Computed values

r2SCAN+rVV10 run on KMnHTe in P3m1 finished: spin-phonon shift at Γ = 6 cm⁻¹, lowest optical vibration at Γ in either order = 93 cm⁻¹